DFT results

| Compound | Symmetry | Functional | Result |
|---|---|---|---|
| LaRu₂Si₂ | I4/mmm | MACE-MPA-0 (machine-learned potential) | cell volume (10 atoms) 179.7 Å³ |
| SiGe2 | C2221 | Tersoff (force field) | cell volume (Z = 8) 491.5 Å³; volume per atom 20.48 Å³ |